Task: estimate the HSE12s result for monoclinic CuSn₂GaO₄ (C2/m, no. 12) (+2% uniaxial strain along [001]).
Answer: lowest zone-center optical phonon frequency (negative if imaginary) 79.20 cm⁻¹

Task: estimate the CHGNet 0.3.0 (machine-learned potential) result for tetragonal Sr₂Al₂O₅ (P4/mmm, no. 123).
Answer: lowest zone-center optical phonon frequency (negative if imaginary) 87.88 cm⁻¹

Task: estimate the r2SCAN meta-GGA result for tetragonal ordered Ge₀.₇₅Sn₀.₂₅Te (I4̄2m, no. 121) (remark: doubtful: it relaxed to a cell whose proportions differ from the given one's by over 8%).
Answer: lowest zone-center optical phonon frequency (negative if imaginary) -62.71 cm⁻¹

Task: estimate the DFT (PBEsol) result for Mg2In (Pmmn).
Answer: lowest zone-center optical phonon frequency (negative if imaginary) 47.11 cm⁻¹, electron-phonon coupling strength λ 0.375 and average distance an electron travels between collisions at 300 K 14.44 nm